Calculated properties

When CaAl2As2O7 [R32] is calculated with r²SCAN (remark: signs depend on the cell's orientation), the ionic Pockels tensor component r$_{11}$^ion is -0.24 pm/V and the ionic Pockels tensor component r$_{41}$^ion is -0.13 pm/V.
When huntite-type DyAl$_{3}$(BO$_{3}$)$_{4}$ is calculated with r²SCAN (remark: signs depend on the cell's orientation), the ionic Pockels tensor component r$_{11}$^ion is -0.67 pm/V and the ionic Pockels tensor component r$_{41}$^ion is -0.12 pm/V.
When Sr2CaP4 [Fdd2] is calculated with r2SCAN and r2SCAN+rVV10 (remark: signs depend on the cell's orientation), the ionic Pockels tensor component r$_{51}$^ion is 0.66 pm/V, the ionic Pockels tensor component r$_{13}$^ion is 0.34 pm/V, the ionic Pockels tensor component r$_{23}$^ion is -0.18 pm/V, the ionic Pockels tensor component r$_{42}$^ion is 1.76 pm/V and the ionic Pockels tensor component r$_{33}$^ion is 0.81 pm/V.
We ran r2SCAN and r2SCAN+rVV10 on cubic BaSrAuSb [F-43m, #216] (remark: signs depend on the cell's orientation) and found that its ionic Pockels tensor component r$_{41}$^ion is 0.67 pm/V.
We ran r²SCAN on Zn3InGaO6 [R3m] (remark: signs depend on the cell's orientation) and found that its ionic Pockels tensor component r$_{33}$^ion is 0.45 pm/V, its ionic Pockels tensor component r$_{13}$^ion is 0.29 pm/V, its ionic Pockels tensor component r$_{51}$^ion is 0.02 pm/V and its ionic Pockels tensor component r$_{22}$^ion is -0.19 pm/V.
When WS2 [P-6m2] is calculated with r2SCAN and r2SCAN+rVV10 (remark: signs depend on the cell's orientation), the ionic Pockels tensor component r$_{22}$^ion is -0.02 pm/V.
We ran r²SCAN on tetragonal Hf$_{2}$ZrGeO$_{8}$ [I-42m, #121] (remark: signs depend on the cell's orientation) and found that its ionic Pockels tensor component r$_{41}$^ion is -1.17 pm/V and its ionic Pockels tensor component r$_{63}$^ion is -0.44 pm/V.
When cubic ZnTe is calculated with r2SCAN and r2SCAN+rVV10 (remark: signs depend on the cell's orientation), the ionic Pockels tensor component r$_{41}$^ion is -0.12 pm/V.
We ran r²SCAN on tetragonal CaCu$_{2}$SnS$_{4}$ [I-42m, #121] (remark: signs depend on the cell's orientation) and found that its ionic Pockels tensor component r$_{41}$^ion is 2.78 pm/V and its ionic Pockels tensor component r$_{63}$^ion is -0.35 pm/V.
When NaBrO3 [P213] is calculated with r²SCAN (remark: signs depend on the cell's orientation), the ionic Pockels tensor component r$_{41}$^ion is -0.93 pm/V.
When rhombohedral MgAl$_{2}$TiO$_{6}$ [R3, #146] is calculated with r²SCAN (remark: signs depend on the cell's orientation), the ionic Pockels tensor component r$_{33}$^ion is -2.63 pm/V, the ionic Pockels tensor component r$_{11}$^ion is -1.54 pm/V, the ionic Pockels tensor component r$_{22}$^ion is 0.83 pm/V, the ionic Pockels tensor component r$_{13}$^ion is 0.49 pm/V, the ionic Pockels tensor component r$_{51}$^ion is -0.55 pm/V and the ionic Pockels tensor component r$_{41}$^ion is -0.32 pm/V.
We ran r²SCAN on orthorhombic LaV$_{3}$O$_{9}$ [C222$_{1}$, #20] (remark: signs depend on the cell's orientation) and found that its ionic Pockels tensor component r$_{41}$^ion is 1.75 pm/V, its ionic Pockels tensor component r$_{52}$^ion is 1.51 pm/V and its ionic Pockels tensor component r$_{63}$^ion is 1.26 pm/V.
We ran r2SCAN and r2SCAN+rVV10 on orthorhombic ordered Mg$_{0.25}$Cd$_{0.75}$Te [Amm2, #38] (remark: signs depend on the cell's orientation) and found that its ionic Pockels tensor component r$_{51}$^ion is -0.71 pm/V, its ionic Pockels tensor component r$_{13}$^ion is -0.69 pm/V, its ionic Pockels tensor component r$_{42}$^ion is 0.69 pm/V, its ionic Pockels tensor component r$_{23}$^ion is 0.58 pm/V and its ionic Pockels tensor component r$_{33}$^ion is -0.11 pm/V.
When monoclinic BaAsSe$_{2}$ [C2, #5] is calculated with r2SCAN and r2SCAN+rVV10 (remark: signs depend on the cell's orientation), the ionic Pockels tensor component r$_{41}$^ion is -0.96 pm/V, the ionic Pockels tensor component r$_{22}$^ion is -1.41 pm/V, the ionic Pockels tensor component r$_{61}$^ion is -1.91 pm/V, the ionic Pockels tensor component r$_{52}$^ion is -0.65 pm/V, the ionic Pockels tensor component r$_{43}$^ion is 1.14 pm/V and the ionic Pockels tensor component r$_{32}$^ion is -0.87 pm/V.
We ran r2SCAN and r2SCAN+rVV10 on orthorhombic In$_{2}$Te$_{2}$S [Imm2, #44] (remark: signs depend on the cell's orientation) and found that its ionic Pockels tensor component r$_{51}$^ion is 6.55 pm/V, its ionic Pockels tensor component r$_{13}$^ion is 1.20 pm/V, its ionic Pockels tensor component r$_{23}$^ion is -0.19 pm/V, its ionic Pockels tensor component r$_{42}$^ion is 0.58 pm/V and its ionic Pockels tensor component r$_{33}$^ion is 0.19 pm/V.
When Aurivillius-phase SrBi$_{2}$Ta$_{2}$O$_{9}$ [Cmc2$_{1}$, #36] is calculated with r²SCAN (remark: signs depend on the cell's orientation), the ionic Pockels tensor component r$_{33}$^ion is 16.5 pm/V, the ionic Pockels tensor component r$_{23}$^ion is 13.0 pm/V, the ionic Pockels tensor component r$_{42}$^ion is 11.7 pm/V, the ionic Pockels tensor component r$_{13}$^ion is 2.48 pm/V and the ionic Pockels tensor component r$_{51}$^ion is -0.81 pm/V.
We ran r²SCAN on monoclinic Rb$_{3}$VO(CO$_{3}$)(O$_{2}$)$_{2}$ [Cm, #8] (remark: signs depend on the cell's orientation) and found that its ionic Pockels tensor component r$_{51}$^ion is -1.89 pm/V, its ionic Pockels tensor component r$_{13}$^ion is -0.98 pm/V, its ionic Pockels tensor component r$_{11}$^ion is -0.74 pm/V, its ionic Pockels tensor component r$_{33}$^ion is -1.70 pm/V, its ionic Pockels tensor component r$_{31}$^ion is -0.86 pm/V and its ionic Pockels tensor component r$_{42}$^ion is -1.05 pm/V.
We ran r²SCAN on Na4Al3Si3O12I [P-43n] (remark: signs depend on the cell's orientation) and found that its ionic Pockels tensor component r$_{41}$^ion is 0.06 pm/V.
When orthorhombic BaSrMgAsP [Cmc2$_{1}$, #36] is calculated with r2SCAN and r2SCAN+rVV10 (remark: signs depend on the cell's orientation), the ionic Pockels tensor component r$_{33}$^ion is 2.17 pm/V, the ionic Pockels tensor component r$_{13}$^ion is -1.22 pm/V, the ionic Pockels tensor component r$_{42}$^ion is -1.42 pm/V, the ionic Pockels tensor component r$_{51}$^ion is -0.69 pm/V and the ionic Pockels tensor component r$_{23}$^ion is -0.91 pm/V.
When orthorhombic La$_{4}$O$_{4}$S$_{3}$ [Amm2, #38] is calculated with r²SCAN (remark: signs depend on the cell's orientation), the ionic Pockels tensor component r$_{13}$^ion is 1.53 pm/V, the ionic Pockels tensor component r$_{33}$^ion is 1.11 pm/V, the ionic Pockels tensor component r$_{51}$^ion is -0.10 pm/V, the ionic Pockels tensor component r$_{23}$^ion is -0.24 pm/V and the ionic Pockels tensor component r$_{42}$^ion is -0.06 pm/V.
We ran r²SCAN on orthorhombic Er$_{3}$GaS$_{6}$ [Cmc2$_{1}$, #36] (remark: signs depend on the cell's orientation) and found that its ionic Pockels tensor component r$_{33}$^ion is 1.48 pm/V, its ionic Pockels tensor component r$_{23}$^ion is -0.83 pm/V, its ionic Pockels tensor component r$_{42}$^ion is -0.52 pm/V, its ionic Pockels tensor component r$_{13}$^ion is -0.25 pm/V and its ionic Pockels tensor component r$_{51}$^ion is -0.21 pm/V.
We ran r²SCAN on rhombohedral ScWN$_{3}$ [R3c, #161] (remark: signs depend on the cell's orientation) and found that its ionic Pockels tensor component r$_{33}$^ion is 9.05 pm/V, its ionic Pockels tensor component r$_{51}$^ion is 9.27 pm/V, its ionic Pockels tensor component r$_{13}$^ion is 3.22 pm/V and its ionic Pockels tensor component r$_{22}$^ion is 0.89 pm/V.